DFT results

Li17GdTa18CO35 in No. 8 by r²SCAN => enthalpy of formation -2.50 eV atom⁻¹
Sr2IrAl2 in No. 12 by MACE-MPA-0 (machine-learned potential) => enthalpy of formation -0.44 eV atom⁻¹
Au2AgInSb in No. 156 by LDA (remark: doubtful: it includes the strain energy of another functional's geometry) => enthalpy of formation -0.01 eV atom⁻¹
Y6PdAu5 in No. 65 by r²SCAN => enthalpy of formation -0.91 eV atom⁻¹